First-principles data

MgMnSe2 (P-4m2) ((001) plane strained biaxially by +2%) was studied in PBEsol+SOC, where its magnetic moment equals 1.25 Bohr magnetons per atom.
CuNi9Sb2 (P4/mmm) was studied in r²SCAN, where its magnetic moment equals 0.12 Bohr magnetons per atom.